First-principles data

Crystal, Space group, Functional, Result
Ba3Fe2TiO8, "Ama2, No. 40", r2SCAN+U, spontaneous electric polarisation (Ps) 1.7 μC cm⁻²; upper limit of the energy barrier to polarisation reversal 35.3 meV atom⁻¹; upper limit on the depth of the polar energy well 35.3 meV atom⁻¹; E_nonpolar − E_polar 35.3 meV atom⁻¹
Y4O4Se3, Amm2, r²SCAN, spontaneous electric polarisation (Ps) 4.3 μC cm⁻²; upper limit of the energy barrier to polarisation reversal 4.3 meV atom⁻¹; upper limit on the depth of the polar energy well 4.3 meV atom⁻¹; upper limit of the intrinsic coercive field 16.6 MV/cm; E_nonpolar − E_polar 4.3 meV atom⁻¹
Sr10O(PO4)6, "P3, No. 143", r²SCAN, spontaneous electric polarisation (Ps) 2.3 μC cm⁻²; upper limit of the energy barrier to polarisation reversal 1.2 meV atom⁻¹; upper limit on the depth of the polar energy well 1.2 meV atom⁻¹; upper limit of the intrinsic coercive field 9.1 MV/cm; E_nonpolar − E_polar 1.2 meV atom⁻¹
Mg2NbN3, "Cmc2_1, No. 36", r²SCAN, spontaneous electric polarisation (Ps) 97.5 μC cm⁻²; upper limit of the energy barrier to polarisation reversal 33.2 meV atom⁻¹; upper limit on the depth of the polar energy well -28.2 meV atom⁻¹; upper limit of the intrinsic coercive field 8.4 MV/cm; E_nonpolar − E_polar -28.2 meV atom⁻¹
LaBiFe2O6, R3, "r2SCAN+U, at 0 K, by one route", spontaneous electric polarisation (Ps) 57.0 μC cm⁻²